Computed values

In<sub>3</sub>Cu<sub>2</sub>Hf<sub>3</sub> (P-62m, hexagonal) by r2SCAN meta-GGA -> Fermi-level density of states 0.59 per eV per atom
NiVSb (P4/nmm, tetragonal) by r2SCAN meta-GGA -> Fermi-level density of states 0.52 per eV per atom
Ti3Tc2Ag (P4/mmm) by r2SCAN meta-GGA -> Fermi-level density of states 0.71 per eV per atom
Zr<sub>2</sub>ScN<sub>2</sub> (Immm, orthorhombic) by r2SCAN meta-GGA -> Fermi-level density of states 0.57 per eV per atom
InCaAs (P4/nmm, tetragonal) by r²SCAN+rVV10 -> Fermi-level density of states 0.28 per eV per atom
MnMg<sub>2</sub>B<sub>6</sub> (Pbam, orthorhombic) by r2SCAN meta-GGA -> Fermi-level density of states 0.095 per eV per atom
MgCu2-type Mo<sub>2</sub>Hf by r2SCAN meta-GGA -> Fermi-level density of states 0.47 per eV per atom
Ta2RhS6 (C2/m) by r²SCAN+rVV10 -> Fermi-level density of states 0.22 per eV per atom
Sb<sub>2</sub>Te (Cmcm, orthorhombic) by r²SCAN+rVV10 -> Fermi-level density of states 0.48 per eV per atom
La2RhCuGe2 (P-6m2) by r2SCAN meta-GGA -> Fermi-level density of states 0.81 per eV per atom
Au<sub>2</sub>RbCs<sub>4</sub>H (C2/m, monoclinic) by r2SCAN meta-GGA -> Fermi-level density of states 0.56 per eV per atom
ScAsSe (I4/mmm, tetragonal) by r2SCAN meta-GGA -> Fermi-level density of states 0.10 per eV per atom